Computed values

Cs<sub>4</sub>CuTa<sub>3</sub>F<sub>22</sub> in P-1 by the Bethe-Salpeter equation (on r²SCAN's bands) => Bethe-Salpeter binding energy E<sub>b</sub> of the first singlet exciton 4.953 eV, energy difference ΔE between the first non-dark singlet state and the lowest singlet state 1752 meV, E(S<sub>1</sub>) − E(T<sub>1</sub>) 764.9 meV